Tl2SiSeS2 (P-1, triclinic) by r²SCAN+rVV10 → avg. Bader charge (Tl) 0.61 e, avg. Bader charge (Si) 2.56 e, avg. Bader charge (Se) -1.12 e, avg. Bader charge (S) -1.33 e
Ba3RuO6 (P21/c, monoclinic) by r2SCAN meta-GGA → avg. Bader charge (Ba) 1.57 e, avg. Bader charge (Ru) 2.27 e, avg. Bader charge (O) -1.16 e
TlGdAgTe3 (Cmcm, orthorhombic) by r²SCAN+rVV10 → avg. Bader charge (Tl) 0.52 e, avg. Bader charge (Ag) -0.01 e, avg. Bader charge (Gd) 1.69 e, avg. Bader charge (Te) -0.73 e
AmCdBi2 (I4/mmm, tetragonal) by r²SCAN+rVV10 → avg. Bader charge (Am) 1.14 e, avg. Bader charge (Cd) 0.03 e, avg. Bader charge (Bi) -0.59 e
MgRuAs (Pnma, orthorhombic) by r2SCAN meta-GGA → avg. Bader charge (Mg) 1.63 e, avg. Bader charge (Ru) -0.75 e, avg. Bader charge (As) -0.87 e
Ca2GeAs2 (P21/c) by r2SCAN meta-GGA → avg. Bader charge (Ca) 1.43 e, avg. Bader charge (Ge) -0.08 e, avg. Bader charge (As) -1.39 e
ordered Na0.5Li0.5YCl4 (Cmmm, orthorhombic) by r²SCAN+rVV10 → avg. Bader charge (Na) 0.88 e, avg. Bader charge (Li) 0.92 e, avg. Bader charge (Y) 2.19 e, avg. Bader charge (Cl) -0.77 e
Sc2Au2Ga (P4/mbm, tetragonal) by r2SCAN meta-GGA → avg. Bader charge (Sc) 1.66 e, avg. Bader charge (Au) -1.54 e, avg. Bader charge (Ga) -0.23 e
RhNb3Te6 (P6322, hexagonal) by r2SCAN meta-GGA → avg. Bader charge (Rh) -0.13 e, avg. Bader charge (Nb) 1.13 e, avg. Bader charge (Te) -0.54 e
K2Ni(SO4)2·6H2O (P21/c, monoclinic) by r²SCAN+U → avg. Bader charge (K) 0.90 e, avg. Bader charge (Ni) 1.41 e, avg. Bader charge (H) 0.64 e, avg. Bader charge (S) 4.06 e, avg. Bader charge (O) -1.36 e
In3UCl7 (Cm, monoclinic) by r²SCAN+U → avg. Bader charge (In) 0.81 e, avg. Bader charge (U) 2.44 e, avg. Bader charge (Cl) -0.70 e
Pd8Zn3P2 (Cmmm, orthorhombic) by r2SCAN meta-GGA → avg. Bader charge (Pd) -0.17 e, avg. Bader charge (Zn) 0.42 e, avg. Bader charge (P) 0.03 e